Na2CdZnF6 (P2_1/c)
functional: r²SCAN
cell volume V: 248.0 Å³
number of formula units Z: 2

NbCu4Cd (F-43m)
functional: r²SCAN
unit cell volume (24 atoms): 330.2 Å³

L10 NiPd (P4/mmm)
functional: r²SCAN
unit-cell volume: 25.80 Å³
number of formula units Z: 1
volume per atom: 12.90 Å³

barium tritelluride (P-42_1m)
functional: GGA-PBE
conventional cell volume: 286.8 Å³
number of formula units Z: 2

lithium tetraborate (I4_1cd)
functional: vdW-DF3-opt2
volume of the conventional unit cell: 923.5 Å³
number of atoms in the cell: 104

C3H20N4Se10 (Fmm2)
functional: r2SCAN+rVV10
unit-cell volume (148 atoms): 2270 Å³
volume per atom: 15.34 Å³

magnesium metagermanate (C2/m)
functional: SevenNet-l3i5 (machine-learned potential)
unit cell volume (Z = 4): 211.8 Å³
volume per atom: 10.59 Å³

laitakarite (Bi4Se3)
functional: r2SCAN+rVV10
cell volume V (hexagonal axes, 21 atoms): 643.6 Å³

Sr2AsI (R-3m)
functional: r²SCAN
unit cell volume (hexagonal axes, Z = 3): 434.1 Å³

MgZn2-type ScRe2
functional: GGA-PBE
unit-cell volume (12 atoms): 207.9 Å³

HfZr2CN2 (Immm)
functional: r2SCAN+SOC
volume of the unit cell: 146.8 Å³
number of atoms in the cell: 12

Pa2AgAl3 (P6_3/mmc)
functional: r²SCAN
cell volume V: 238.6 Å³
number of atoms in the cell: 12

RuCoNiAl3 (P4mm)
functional: GGA-PBE
cell volume: 74.91 Å³
number of atoms in the cell: 6

SrMg6Al2 (P4/mmm)
functional: PBEsol+D3(BJ)
cell volume: 205.9 Å³
number of formula units Z: 1

Mg3La3Pt2Pd (P-62m)
functional: r²SCAN
unit cell volume (Z = 1): 212.7 Å³

barium nickelate (R-3m)
functional: r2SCAN+U
cell volume (hexagonal axes, 105 atoms): 1365 Å³